Calculated properties

Compound & Space group & Theory & R2SCAN gap with the coupling [eV] \\
\hline
CsLiCu2I4 & I222 & r²SCAN with spin–orbit coupling & 2.85 \\
triclinic ordered In$_{0.25}$Ga$_{1.75}$O$_3$ & P$\bar{1}$ & r²SCAN with spin–orbit coupling & 2.79 \\